DFT results

Task: estimate the DFT (r2SCAN) result for Ba2UAs3 [No. 12].
Answer: heat of formation -1.3 eV per atom

Task: estimate the a search for surface states (r2SCAN) result for Ca3Al2P4 [No. 15].
Answer: calculated energy depth to which empty surface states extend into the bandgap 0.00 eV, calculated extension of filled surface states into the gap from the valence band edge 0.00 eV and calculated energy range of the band gap covered by surface states 0.00 eV

Task: estimate the Boltzmann equation in PET-MAD, on a structure that the potential relaxed and DFT didn't result for Ga3O3N [No. 166] (temperature: 300).
Answer: mean lattice thermal conductivity κ_L at 300 K (BTE, machine learning potential) 14.94 W/(m·K), κ_L along the highest-κ_L direction (BTE, MLIP, 300 K) 16.81 W/(m·K), LTC in the most thermally resistive direction at 300 K from the phonon Boltzmann equation with MLIP force constants 14.01 W/(m·K), ratio of maximum to minimum directional lattice thermal conductivity at 300 K from the Boltzmann transport equation with a machine learning interatomic potential 1.20, mean phonon thermal conductivity κ_ph at 300 K for isotopically pure material (Boltzmann transport, machine-learned force field) 15.14 W/(m·K) and average phonon linewidth-to-frequency ratio at 300 K from the Boltzmann transport equation with a machine-learned interatomic potential 1.96 %

Q: What does hybrid DFT (HSE06) give for Sc2PO [No. 166]?
A: The lowest Γ-point phonon frequency excluding acoustic modes (imaginary reported as negative) is 193.2 cm⁻¹.

Task: estimate the r2SCAN+rVV10 result for FeRuSb6 [C2/m].
Answer: nearest-neighbour bond length d(Ru–Sb) 2.60 Å and nearest-neighbour bond length d(Fe–Sb) 2.62 Å

Task: estimate the DFT (r2SCAN) result for YCuSeS [P3m1] (remark: signs depend on the cell's orientation).
Answer: 33 component of the linear electro-optic tensor r 3.40 pm/V, 22 component of the linear electro-optic tensor r -1.03 pm/V, 51 component of the linear electro-optic tensor r -0.35 pm/V and 13 component of the linear electro-optic tensor r 0.08 pm/V

Task: estimate the DFT (r2SCAN) result for Fe2Co5 [P-1].
Answer: 24 component of the elastic stiffness tensor in Voigt notation -1.7 GPa, 25 component of the elastic stiffness tensor in Voigt notation -32.7 GPa, 26 component of the elastic stiffness tensor in Voigt notation -22.8 GPa, 34 component of the elastic stiffness tensor in Voigt notation -0.7 GPa, 35 component of the elastic stiffness tensor in Voigt notation 31.4 GPa and 36 component of the elastic stiffness tensor in Voigt notation 22.7 GPa

Q: What does DFT (r2SCAN) give for ScRhO3(010) [No. 14] (a half-occupied layer of O termination above Sc2O2, from the bulk band edges)?
A: The surface electron affinity is 3.7 eV.